compound; symmetry; system; functional; Eg(G0W0) − Eg(HSE06) [eV]
Be4Sn5As4; #216; start: HSE06; derived from G0W0@HSE06; 1.17